Calculated properties

Q: What does r2SCAN (on a learned potential's structures, which DFT didn't relax again where its forces were small, with any size correction from that potential's own relaxations) give for Re2TaCuS4 (space group P-1) (ion: Cu, by: vacancy, directions: 3)?
A: The activation barrier for copper vacancy migration in three dimensions is 0.55 eV.